First-principles data

* Nowotny–Juza lithium zinc nitride: G0W0 with the Wannier-Mott model (from r2SCAN) lowest direct excitonic transition energy from G₀W₀ and the Bethe–Salpeter equation 1.95 eV
* sulvanite copper niobium sulfide: G0W0 with the Bethe-Salpeter equation (from r2SCAN) lowest direct excitonic transition energy from G₀W₀ and the Bethe–Salpeter equation 2.39 eV, calculated excitonic binding energy entering the optical bandgap 0.44 eV